Calculated properties

According to rev-vdW-DF2, trigonal InNiY (No. 157) has a N(E) within ~0.4 eV of EF of 0.713 states/eV per atom.